Simulation summary

Calculations on InO2H in Pnnm with r2SCAN yield a mean In Bader volume of 11.7 Å3, a mean O Bader volume of 13.1 Å3 and a mean H Bader volume of 1.1 Å3.
With HSE06 + SOC, we obtain for n-type conduction in Au7P10I in P-31m a 900 K Seebeck coefficient when doped to 1e+18 carriers per cubic centimeter of -384 uV/K, a 900 K Seebeck coefficient when doped to 1e+19 carriers per cubic centimeter of -330 uV/K and a 900 K Seebeck coefficient when doped to 1e+20 carriers per cubic centimeter of -156 uV/K.
Calculations on NiAu2 in I4/mmm with MACE-MPA-0 (machine-learned potential) yield a C44 of 53.39 GPa, a Voigt-Reuss-Hill Poisson ratio ν_VRH of 0.388, a longitudinal sound velocity v_l (polycrystalline) of 3.433 km/s, a transverse sound velocity v_t of the polycrystalline aggregate of 1.468 km/s and an elastic-constant Debye temperature T_D of 197.3 K.
With r²SCAN with HSE06 band edges, we obtain for the Cl_O defect in Ba3Sr4O7 in Immm (crystallographic position 4j, x/a = 0.5, y/b = 0, z/c = 0.36) (remark: further charges may be stable) a (+1/0) defect level above the top of the valence band of 3.85 eV and a donor ionization energy (+1/0) of 0.00 eV.
Calculations on ScCrN2 in R-3m (temp. 300 K) with r2SCAN yield a lattice heat conductivity of 44 W m⁻¹ K⁻¹, a lattice thermal conductivity κ_pure of isotopically pure material of 45 W m⁻¹ K⁻¹, a polycrystalline lattice thermal conductivity (100 nm grain size) of 23 W m⁻¹ K⁻¹, a lattice component of thermal diffusivity of 15 mm²/s, a constant-volume heat capacity of 3.00 MJ/(m³ K) and a heat-capacity-weighted relative anharmonic linewidth (% of phonon frequency) of 0.70.
Calculations on Zn2Pt2O7 in Fd-3m with r2SCAN yield a T_MF of 197 K, a T_CW of 184 K and a width of the magnon spectrum of 406 meV.
Calculations on Sc2Nb3Ge3 in Amm2 with r2SCAN yield a mean net atomic charge of Sc from Bader analysis of 1.44 e, a mean net atomic charge of Nb from Bader analysis of 0.60 e and a mean net atomic charge of Ge from Bader analysis of -1.57 e.
With r²SCAN+U+rVV10, we obtain for rubidium tetrachlorocuprate in Cmce a convex hull distance ΔE_hull of 0.0 meV/atom and a calculated density of 3.22 g/cm³.
With r2SCAN, we obtain for the (10-12) surface of SrRu2O6 in P-31m a surface energy of 0.94 J/m2.
Calculations on SrLaTe2 in P-3m1 with r²SCAN+rVV10 yield a centroid of the occupied Te 5p PDOS (E_F = 0) of -3.66 eV.
With SevenNet-l3i5+D3(BJ) (machine-learned potential), we obtain for CsRbP2F8 in C2 (remark: without LO-TO splitting) a top zone-centre optical mode of 810 1/cm.
Calculations on cuprorivaite (Egyptian blue) with r²SCAN and HSE06 yield a strongest IR peak position of 1058 1/cm, an I_IR of the strongest band of 2531 km/mol, a total infrared absorption intensity of 12311 km/mol and a highest LO frequency of the IR-active modes of 1296 1/cm.
With r²SCAN+rVV10, we obtain for Nb3TeI7 in R3m a magnetic moment per atom of 0.00 μB/atom.
With r2SCAN, we obtain for Ca2Ag3Au4 in Fmmm a DOS(E_F) (with SOC) of 0.30 per eV per atom.
With r2SCAN, we obtain for Rb2CeO3 in C2/m a frequency of the highest phonon mode of 520 1/cm, an average phonon frequency of 208 1/cm, a first-moment Debye temperature of 399 K, a widest gap in the phonon density of states of 7 1/cm, a zero-point vibrational energy (ZPVE) of 38.7 meV/atom and a mass-specific isochoric heat capacity at 298 K of 0.375 J/g·K.
With r2SCAN, we obtain for Y2Fe6Co6P7 in P-6 a modulus of rigidity of 110 GPa, a Young's modulus of 271 GPa, a negative ratio of transverse to axial strain of 0.23, a calculated density of 7.14 g/cm³, a bulk modulus of elasticity of 167 GPa and an A_U of 0.11.